First-principles data

Ca3BaSe4 (space group P4/mmm, no. 123), P = 2 GPa | GGA-PBEsol | calculated E_g 1.66 eV
orthorhombic YLaO3 | HSE | calculated E_g 6.31 eV
VGe2 (space group I4/mmm) | HSE | calculated E_g 0.00 eV
TaZr2S5Te (space group Cm, no. 8) | rVV10 | calculated E_g 0.00 eV
GaCu2Pt5 (space group Pbam, no. 55), (1 0 0) surface, t_film = 13.4 Å | HSE | calculated E_g 0.00 eV
Cd2Ge2As3P (space group C2) | HSE | calculated E_g 0.74 eV
LaNi3Cu2 (space group P6/mmm) | optB88-vdW | calculated E_g 0.00 eV [experimental value: band gap = 0 eV (Haucke compound, a metal, no gap)]
Au4PdMg (space group C2/m, no. 12) | HSE | calculated E_g 0.00 eV
Ge3Si (space group P21/m, no. 11) | GW (G₀W₀@r²SCAN) | calculated E_g 0.82 eV
Sr3O2Cl2 (space group C2/m, no. 12) | HSE | calculated E_g 4.30 eV
Nb3Mo3GaGe (space group R3) | HISS | calculated E_g 0.00 eV
SnZnCuAgTe4 (space group I-4, no. 82) | HSE06+D3 | calculated E_g 0.60 eV
Ag2As3 (space group C2/m, no. 12) | r²SCAN | calculated E_g 0.44 eV
ZrHfBa2Se6 (space group Fm-3m, no. 225) | HSE | calculated E_g 0.78 eV
diamond (C), structure relaxed at the r²SCAN level | an optimally tuned hybrid | calculated E_g 5.85 eV [experimental value: band gap = 5.48 eV (diamond, CVD)]
Ga9Rh3Zr2 (space group Cmcm, no. 63) | r²SCAN | calculated E_g 0.00 eV
NaYSrSe3 (space group Cmcm, no. 63) | GGA-PBEsol | calculated E_g 1.44 eV
Ti3CuO6 (space group Pmma, no. 51), without spin polarization | r²SCAN+U | calculated E_g 0.00 eV
Ta2CaKO6 (space group Fm-3m, no. 225) | HSE | calculated E_g 0.00 eV
BN (space group Fmm2), +1% biaxial strain in the (010) plane | rMGGAC | calculated E_g 4.23 eV [experimental value: unstrained BN (hexagonal, P63/mmc): band gap = 6.4 eV (approximate)]
MnCs2F8 (space group Pnma, no. 62) | r²SCAN+rVV10 | calculated E_g 0.74 eV
BaSrAsI (space group R3m), +0.8% biaxial strain in the (11-20) plane | vdW-DF2 | calculated E_g 1.42 eV
NiPd2ZrSi4 (space group Pm, no. 6) | HSE | calculated E_g 0.00 eV
Cd6S5Se (space group C222) | r²SCAN | calculated E_g 1.44 eV
YLiTe2 (space group I41/amd, no. 141) | HSEsol+SOC | calculated E_g 1.10 eV
ZrCoNiSi2 (space group I-4m2), +2% uniaxial strain along [001], other dimensions held | HSE | calculated E_g 0.00 eV
LiNbO3-type MgTiO3 (space group R3c) | r²SCAN | calculated E_g 3.84 eV [experimental value: MgTiO3 (geikielite, R-3): band gap = 3.7 eV]
KCdPuCl6 (space group P-31c) | HSE | calculated E_g 3.68 eV
LaIn2BiTe3S (space group Pm) | GGA-PBEsol | calculated E_g 0.00 eV
C5H5Br2N3 (space group Pbcn, no. 60) | HSE | calculated E_g 3.64 eV
La3In2Ga3O12 (space group Ia-3d) | HSE | calculated E_g 4.57 eV
BaIn2Te2 (space group R-3m) | HSE | calculated E_g 0.96 eV